{"compound": "SnGeSe4", "space_group": "C2", "system": "-3% strain along the [100] axis, no transverse cell relaxation", "method": "r²SCANh", "calculated direct band gap [eV]": 2.415, "energy relative to the unstrained structure [meV per atom]": 2.276, "uniaxial stress (tension positive) [GPa]": -0.837}
{"compound": "Ni3CuInBi", "space_group": "P-6m2", "method": "DFT (PBEsol)", "remark": "doubtful: the cell is unstable against strain in DFT", "c11 [GPa]": 143.4, "c12 [GPa]": 201.8, "c13 [GPa]": 66.93, "c33 [GPa]": 252.1, "c44 [GPa]": 7.68}